Calculated properties

formula; space group; case; method; result
Y2FeGa3; P63/mmc; -; r2SCAN; "occupation n_4d per Y atom 2.2; mean energy of the filled yttrium 4d states measured from the Fermi level -2.20 eV; occupation n_3d per Fe atom 6.6; mean energy of the filled iron 3d states measured from the Fermi level -2.65 eV; occupation n_4s per Ga atom 1.1; mean energy of the filled gallium 4s states measured from the Fermi level -6.71 eV"
Ca₅Zn₃(001); I4/mcm, No. 140; -; RPBE; C adsorption energy (RPBE) 2.59 eV
Sr₃MoN₄; Pmn2₁, No. 31; -; HSE06; theoretical band gap Eg 3.19 eV
TlMnAs₃S₆; P31c, No. 159; -; r2SCAN; "electron eff. mass (ab plane) 2.1 m_0; electron mass parallel to the c-axis 0.85 m_0"
NiCu₅Zn₆; Cmmm, No. 65; -; r2SCAN; volume per atom 12.3 Å3/atom
Bi₂MgMnO₆; R3, No. 146; T = 300 K; r2SCAN+U; "phonon thermal conductivity (κph) 3.8 W/(m·K); κ_lat without phonon-isotope scattering 3.8 W/(m·K); lattice contribution to the thermal conductivity with 100 nm grains 2.4 W/(m·K); phonon thermal diffusivity 1.4 mm²/s; isochoric heat capacity Cv 2.75 MJ/(m³ K); mode-heat-capacity-weighted average anharmonic linewidth as a percentage of frequency 3.7"
LuAuO2; R-3m; -; the study of doping limits (r2SCAN, against HSE06's band edges); "upper limit of the Fermi level under n-type doping, measured down from the CBM 1.91 eV; p-type pinning energy relative to the VBM -0.88 eV"
YIn₄; Imma, No. 74; -; r2SCAN; "ωp 4.28 eV; vF,rms 7.18 ×10⁵ m/s; ρλ 20.9 ×10⁻¹⁶ Ω m²; minimum plasma frequency 4.17 eV; largest intraband plasma frequency 4.38 eV; ρ0λ along the best axis 20.2 ×10⁻¹⁶ Ω m²"